Computed values

KNbSe₂ (P6₃mc, #186) was studied in r2SCAN+rVV10, where its magnetic moment per atom equals 0.0 Bohr magnetons per atom.

A sheet of MoS2 was studied in DFT (PBE) (remark: without LO-TO splitting), where its top zone-centre optical mode equals 459 cm^-1.

Within DFT (r2SCAN), BaPr₂Zn₄S₈ (P2/m, #10) is found to have a mean atomic volume of 25 Å³ per atom.

Within r2SCAN, from the optical spectrum, SrIn₆ (P4/nbm, #125) is found to have a free-carrier plasma frequency ω_p of 3.77 eV.

Within DFT (r2SCAN), YAuTl (P-62m) is found to have a shear modulus of 37 GPa and a tensile modulus of 98 GPa.

TcOF5 (Pna21) was studied in r2SCAN+rVV10, where its ρ equals 3.84 g/cm^3, its formation energy with respect to competing phases equals 15 meV/atom and its cohesive energy per atom equals 3.99 eV per atom.

Within r2SCAN, from the optical spectrum, PtGaAl (P4₂/mmc, #131) is found to have a free-carrier plasma frequency ω_p of 8.12 eV.

LuNi₂Pb (Fm-3m, #225) was studied in PBEsol, Reuss's bound at 300 K, where its bulk modulus in the Reuss approximation at 300 K calculated with the PBEsol functional equals 112.3 GPa.